DFT results

compound & symmetry & method & result \\
\hline
HgTc₂O₈ & P3̄m1, #164 & r²SCAN+rVV10 & cell volume V 164.0 Å³; number of atoms in the cell 11; volume per atom 14.91 Å³ \\
Rb₂SbSeCl₅ & I4mm, #107 & HSE & cell volume V (Z = 2) 572.9 Å³ \\
GeH4 & Immm & r²SCAN+D4 & cell volume V 101.4 Å³; number of atoms in the cell 10 \\
Li₂PdGe & F4̄3m, #216 & r²SCAN+rVV10 & cell volume V (Z = 4) 216.2 Å³ \\